C10H12Cl2N2 (P21/c) | r2SCAN+rVV10 shifted to the HSE06 gap | n(589 nm) nearly ⊥ ab 1.84 | n (E ∥ b, λ = 589 nm) 1.90 | index of refraction at 589 nm along a principal axis tilted 6° from a 1.98
Na5Cu3Ti4O12 (C2/m) | r2SCAN+U | bulk modulus K 115 GPa
Ti4Mo3 (C2/m, no. 12) | r²SCAN | smallest molybdenum–molybdenum separation d_min 2.64 angstrom | nearest-neighbour Ti–Mo distance 2.67 angstrom
BiSbNb2O8 (Cm, no. 8), SL with (m, n) = (2, 2) | MS0 | median optical transition energy 5.942 eV
melt-quenched amorphous Si-Ba-Zr-O (cation ratio Si:Ba:Zr = 58:26:16) | r2SCAN+rVV10 (remark: a learned potential made the glass; this method failed its lab check; its conductivities tend to be low) | 100 K thermal conductivity by the Allen-Feldman (AF) method 0.318 W m⁻¹ K⁻¹ | 150 K thermal conductivity by the Allen-Feldman (AF) method 0.411 W m⁻¹ K⁻¹ | 200 K thermal conductivity by the Allen-Feldman (AF) method 0.473 W m⁻¹ K⁻¹ | 250 K thermal conductivity by the Allen-Feldman (AF) method 0.518 W m⁻¹ K⁻¹ | 400 K thermal conductivity by the Allen-Feldman (AF) method 0.599 W m⁻¹ K⁻¹ | 500 K thermal conductivity by the Allen-Feldman (AF) method 0.629 W m⁻¹ K⁻¹
RbAu (Pm-3m) | HSE06 | ε_inf 5.53 | index of refraction (n) 2.35 | double refraction 0.000 | below-bandgap Fresnel reflectance 0.163 | clamped-ion polarisability 9.88 Å³ per formula unit
Sc2ReSi2 (P4/mbm, no. 127) | r2SCAN, for its lowest face | surface energy γ 1.97 J/m^2 | WF 4.15 eV
Ca2CdO3 (10-10) (P-3m1, no. 164), film 5.9 angstroms in thickness | HSEsol | computed smallest valence-to-conduction band gap at the same k-point 2.852 eV